First-principles data

Compound & Space group & System & Method & Migration barrier for Al by vacancies, by a learned potential [eV] \\
\hline
CrB-type AlHf & Cmcm & ion: Al, by: vacancy, directions: 1 & a learned potential (on structures that it relaxed and DFT didn't) & 0.99 \\